Computed values

compound  symmetry  theory  remark  surface electron affinity χ from a semilocal functional [eV]  surface ionization energy (IE) calculated with a semilocal XC functional [eV]
(100) half-Heusler ErNiSb surface  F4̄3m  r2SCAN+rVV10  4f levels left out  3.41  3.79
(112̄0) NaLi₅MgTe₄ surface  R3m  r2SCAN+rVV10  -  2.75  4.51